DFT results

At the TM level, Au3In4 (C2/m) shows a conventional cell volume (14 atoms) of 313.6 Å³.
According to r2SCAN, Zn2InSb2 (I4/mmm) has a unit-cell volume (Z = 2) of 253.3 Å³.
According to PET-OMat-S+D3(BJ) (machine-learned potential), ordered Mg0.2Cd0.2Zn0.6Te (R3m) has a unit cell volume (hexagonal axes, 30 atoms) of 910.8 Å³.
At the PBEsol level, NbNiPt2 (Pmmn) shows a volume of the unit cell of 114.4 Å³, a number of formula units Z of 2 and a volume per atom of 14.29 Å³.
According to r²SCAN+D3(BJ), Sb2Si3S9 (P63/m) has a unit cell volume of 715.3 Å³ and a number of atoms in the cell of 28.
At the HSE06 level, Al2GeSe (I-42d) shows a volume of the conventional unit cell (16 atoms) of 379.8 Å³.
At the r2SCAN level, Ta4NiP (I422) shows a unit cell volume of 184.8 Å³, a number of formula units Z of 2 and a volume per atom of 15.40 Å³.
According to optB88-vdW, Li2TlSbBr6 (R-3) has a cell volume (hexagonal axes, Z = 3) of 988.9 Å³.